Calculated properties

At the r²SCAN level, Na3Sc3SnO8 in R-3m shows a volume of the unit cell (hexagonal axes) of 567.0 Å³, a number of atoms in the cell of 45 and a volume per atom of 12.60 Å³. According to HSE06, CaVCrB6 in Imm2, orthorhombic has a volume of the unit cell of 166.7 Å³ and a number of formula units Z of 2. At the r²SCAN+D3(BJ) level, InFBrI in R3m, rhombohedral shows a volume of the unit cell (hexagonal axes) of 297.7 Å³ and a number of atoms in the cell of 12. At the r²SCAN level, La2Pt2SbP in P3m1, trigonal shows a volume of the unit cell of 141.3 Å³ and a number of formula units Z of 1.